Formula; Symmetry; Method; Result
VRu2Ga; #123; MS0; unit-cell volume (Z = 1) 53.39 Å³
KTlBi; #12; r2SCAN+rVV10; unit-cell volume (Z = 4) 424.3 Å³
PdI2Br; Cc; r2SCAN+rVV10; "unit-cell volume 976.3 Å³; number of formula units Z 8"
Au4In3Sb; #13; MACE-MPA-0 (machine-learned potential); unit-cell volume (16 atoms) 361.7 Å³
ScCuS2; #156; WC; "unit-cell volume (4 atoms) 70.76 Å³; volume per atom 17.69 Å³"
Zn2SnGeO6; #146; DFT-r2SCAN; "unit-cell volume (hexagonal axes) 320.0 Å³; number of atoms in the cell 30"
ZrGa6; #225; DFT (LDA); "unit-cell volume 497.3 Å³; number of atoms in the cell 28"
α-CdSO4; Pmn21; DFT-PBE; "unit-cell volume 156.4 Å³; number of atoms in the cell 12"